First-principles data

- Tl2NbBr4Cl2 [C2/m]: r²SCAN+rVV10 conduction-band effective mass 4.90 m_e
- SbBO4 [I41/amd]: r2SCAN convex hull distance ΔE_hull 91 meV per atom, cohesive energy 5.14 eV per atom, ρ 6.06 g/cm3, energy of formation including the spin-orbit interaction -1.787 eV per atom
- Rb2AgIrCl6 [Fm-3m]: r²SCAN+rVV10 density of states effective mass for electrons 0.85 m_e, effective density of states in the conduction band at 300 K 2e+19 per cm³, energy difference between the first and second conduction bands 2.05 eV, effective hole mass 2.6 m_e, hole DOS effective mass 12 m_e, N_V (300 K) 9.9e+20 per cm³
- Ca2In7Sn2 [C2/m]: r2SCAN bulk resistivity times mean free path along the axis where the product is largest 18.7 ×10⁻¹⁶ Ω m²
- NiCuAu [Cmcm]: r2SCAN Ni 3d PDOS per atom integrated over occupied states 8.9, occupied Ni 3d band center relative to the Fermi level -1.27 eV, Cu 3d PDOS per atom integrated over occupied states 9.8, occupied Cu 3d band center relative to the Fermi level -2.60 eV, Au 5d PDOS per atom integrated over occupied states 9.7, occupied Au 5d band center relative to the Fermi level -4.98 eV
- thortveitite-type Mn2P2O7 [C2/m]: PBEsol (remark: in its own antiferromagnetic order) magnetization M 0.00 μB/atom
- La6Sb4O12Te3 [Fd-3m], at 600 K: r2SCAN median mean free path of heat-carrying phonons 49 nm, median speed of heat-carrying phonons 2.2 km s⁻¹, median lifetime of heat-carrying phonons 14 ps
- Cu2SiTe2Se [Cmc21], holes: r²SCAN with spin–orbit coupling (remark: The undoped crystal's own electrons and holes change the coefficient by 10 μV/K or more up to 10¹⁹ per cm³ at 600 K and up to 10²⁰ at 900 K, and the second set's often at heavier doping and lower temperature too. Those values, of which some even have their sign reversed, hang on the gap, and on giving electrons and holes the same relaxation time. r2SCAN usually makes a gap too narrow. HSE06 gives these bands a gap of 0.94 eV) Seebeck coefficient α for a doping density of 1e+18/cm³ at 300 K 558 uV/K, Seebeck coefficient α for a doping density of 1e+19/cm³ at 300 K 362 uV/K, Seebeck coefficient α for a doping density of 1e+20/cm³ at 300 K 180 uV/K, Seebeck coefficient α for a doping density of 1e+21/cm³ at 300 K 50 uV/K
- NaPtBi [P63/mmc]: LDA magnetization M 0.00 μB/atom
- C4H3O2N2I [P21]: HSE06 calculated E_g 4.07 eV
- V3MoRh4 [Pmma]: r2SCAN formation energy -0.33 eV per atom
- Rb2Ce2TiS6 [C2/m]: HSE06 calculated E_g 2.06 eV